[r²SCAN+U] RbPb2PuO6 (R3): avg. Bader charge (Rb) = 0.86 e, avg. Bader charge (Pb) = 1.43 e, avg. Bader charge (Pu) = 2.71 e, avg. Bader charge (O) = -1.07 e
[r²SCAN] BaRuIrAs2 (I-4m2): first-neighbor distance r(Ir–As) = 2.43 angstrom, first-neighbor distance r(Ru–As) = 2.43 angstrom, first-neighbor distance r(Ba–As) = 3.47 angstrom
[r²SCAN] NaSrMg2F7 (Imma): E_hull = 17 meV per atom, cohesive energy = 4.91 eV/atom, ρ = 3.44 g/cm^3
[PBEsol+DMFT] NaRuO3 (R-3c) (remark: not the ground state): maximum long-time d-shell magnetic moment in the paramagnetic phase = 1.104 μB, max. d-shell μ_inst = 1.947 μB, quasiparticle mass renormalization = 2.293